{"formula": "BiTlO3", "sg": "#161", "xc": "r2SCAN", "total spin moment per formula unit [μB]": 0.00}
{"formula": "La2CBr", "sg": "#194", "xc": "r2SCAN", "total spin moment per formula unit [μB]": 0.00}
{"formula": "SrW5Si3", "sg": "P4mm", "xc": "r2SCAN", "total spin moment per formula unit [μB]": 0.00}
{"formula": "Cs2CuBr2Cl2", "sg": "I4/mmm", "xc": "r²SCAN+rVV10", "remark": "the magnetic order is undecided", "total spin moment per formula unit [μB]": 1.00}
{"formula": "Fe6LuGe3Si3", "sg": "#187", "xc": "vdW-DF-C09", "remark": "another spin order may be lower", "total spin moment per formula unit [μB]": 6.59}
{"formula": "ZnBe13S15", "sg": "Cm", "xc": "r2SCAN", "total spin moment per formula unit [μB]": 0.00}
{"formula": "LiSr2AlGe2", "sg": "P-6m2", "xc": "r2SCAN", "total spin moment per formula unit [μB]": 0.00}
{"formula": "W2La2O9", "sg": "#199", "xc": "r2SCAN", "total spin moment per formula unit [μB]": 0.00}
{"formula": "BaMn2P2O8", "sg": "#148", "xc": "r²SCAN+U", "total spin moment per formula unit [μB]": 0.00}
{"formula": "L12 AlFe3", "sg": "#221", "xc": "HSE06", "total spin moment per formula unit [μB]": 7.69}
{"formula": "InCdAgPo3", "sg": "#20", "xc": "r²SCAN+rVV10", "total spin moment per formula unit [μB]": 0.00}
{"formula": "CoTiGe", "sg": "#189", "xc": "LDA (VWN)", "total spin moment per formula unit [μB]": 0.00}
{"formula": "GaIn3O6", "sg": "#148", "xc": "HSE06", "total spin moment per formula unit [μB]": 0.00}
{"formula": "ThRhSi3", "sg": "I4mm", "xc": "r2SCAN", "total spin moment per formula unit [μB]": 0.00}
{"formula": "RhFeO4", "sg": "#109", "xc": "LDA", "total spin moment per formula unit [μB]": 0.00}
{"formula": "UNaKCl6", "sg": "#8", "xc": "r2SCAN", "remark": "another spin order may be lower", "total spin moment per formula unit [μB]": 2.00}